Calculated properties

crystal & space group & theory & theoretical density [g/cm^3] & E$_{hull}$ (compound itself excluded from the hull) [meV atom⁻¹] & cohesion energy [eV atom⁻¹] & electronic DOS g(E$_F$) [per eV per atom] \\
\hline
Mg2Cu3Ge & P63/mmc & r2SCAN meta-GGA & 5.96 & -36 & 3.38 & 0.21 \\